r2SCAN run on ZrFe6Ga6 (space group Immm, #71) finished: volume per atom = 13.9 Å³ per atom
r2SCAN run on La6Mg23Ru (space group Fm-3m, #225) finished: interband part of Im ε(ω) at a photon energy of 3 eV = 10, interband part of Im ε(ω) at a photon energy of 5 eV = 2.5
r2SCAN run on Na5IrO6 (space group C2/m, #12) finished: E_f = -1.43 eV atom⁻¹
r2SCAN run on potassium nitrite (KNO2) (space group Cm, #8) finished: energy separation ΔE to the next valence band = 1.13 eV